First-principles data

compound & space group & system & functional & theoretical band gap [eV] \\
\hline
PdCaF$_6$ & Fm$\bar{3}$m, No. 225 & (111)-plane biaxial strain: +2% & HSE06 & 4.31 \\
NiCu$_2$SiS$_4$ & Fmm2, No. 42 & - & HSE06 & 1.15 \\
K$_2$TeBrCl$_5$ & I4mm, No. 107 & under uniaxial strain of -1.2% in the [100] direction & evGW0@r²SCAN & 4.14 \\
ScLaOS$_2$ & P4/nmm, No. 129 & - & LDA & 0.00 \\